Ba5(PO4)3Br (P63/m) by r²SCAN => electron effective mass for density of states calculations 0.64 m0, effective density of states at the conduction band edge at 300 K 1.3e+19 cm^-3, energy separation to the next conduction band 0.15 eV, hole effective mass 8.6 m0, hole density-of-states effective mass 12 m0, effective valence band density of states (300 K) 1e+21 cm^-3
Dy4B6O15 (C2/c), at 600 K by r²SCAN => lattice thermal conductivity along the a axis within a single 100 nm grain 2.1 W/mK, κL along b in a single 100 nm grain 2.7 W/mK, κL ∥ c (within one 100 nm grain) 2.3 W/mK
ScPdNiGa (F-43m, no. 216), Hf on the Sc site, 1 in 8 by HSE06 => substitution energy E_sub 0.38 eV
HfNbZn2 (P4/mmm, no. 123) by r²SCAN => absorptive part ε2 of the interband dielectric function averaged from 800 to 2500 nm 32
Rb3NpPu3S8 (R-3m, no. 166) by r2SCAN+rVV10 => nearest-neighbour bond length d(Np–S) 2.72 angstrom, nearest-neighbour bond length d(Pu–S) 2.80 angstrom, nearest-neighbour bond length d(Rb–S) 3.34 angstrom
AlTi on top of amorphous Al2O3 by r2SCAN with HSE06 band edges (remark: a learned potential made the glass; doubtful) => p-type barrier height 4.611 eV
Mg6Zn7 (R-3m, no. 166) by r²SCAN => V/N 17.2 Å³/atom
Ni2In-type MnNiGa by PBEsol+DMFT at 600 K with a fixed double counting, paramagnetic => calculated paramagnetic-phase band gap from dynamical mean-field theory 0.0 eV, maximum root-mean-square z component of the instantaneous local moment in DMFT 3.58 μB, long-time μ_loc (DMFT) 3.39 μB
corundum-type In2S3, O on the S site, in the growth that favours it most by r2SCAN with HSE06 band edges (remark: further charges may be stable) => defect formation energy E^f for a mid-gap Fermi level 0.90 eV
AgCdInS3 (Cm, no. 8), 3d core orbital of silver, reference: silver, in space group 225 by r²SCAN => binding energy EB (E_VBM = 0) 367.36 eV, shift in binding energy -0.94 eV, initial-state shift -1.88 eV, screening correction to the initial-state core-level shift 0.93 eV
Ag2WSe4 (I-42m, no. 121) by r2SCAN+rVV10 => mean Bader charge on silver atoms 0.29 e, mean Bader charge on tungsten atoms 1.39 e, mean Bader charge on selenium atoms -0.49 e
Mg2SnSiAs4 (I-4), Al on Sn's site by r2SCAN+rVV10 with HSE06 band edges => acceptor ionization energy (0/−1) 0.04 eV, trap depth Ec − Et (0/−1) 1.85 eV